According to r²SCAN, harmonic, at constant volume, Cu16Zn8Sn7CS32 (Cm) has an isochoric heat capacity at 298 K from r2SCAN harmonic lattice dynamics of 1446 J/(mol K).
According to DFT-r2SCAN, rhombohedral MgAg$_{12}$Zn$_6$ (#148) has a convex hull distance ΔE$_{hull}$ of 20 meV per atom, a cohesive energy E$_c$ of 2.41 eV/atom, a N(E$_F$) of 0.26 per eV per atom, a band value of the electronic specific heat coefficient of 11.8 mJ/(mol K²) and a theoretical density of 9.19 g cm⁻³.
At the DFT-r2SCAN level, Y2Pt3InSi4 (P-4m2) shows a convex hull distance ΔE$_{hull}$ of 53 meV per atom, a cohesive energy E$_c$ of 5.60 eV/atom, a N(E$_F$) of 0.26 per eV per atom, a band value of the electronic specific heat coefficient of 6.2 mJ/(mol K²), a theoretical density of 9.17 g cm⁻³ and a formation enthalpy with spin-orbit coupling of -0.956 eV/atom.
At the PBEsol+DMFT level, trigonal NiIr$_2$Si$_2$ (#164) shows a Sommerfeld coefficient of 8.320 mJ/(mol K²).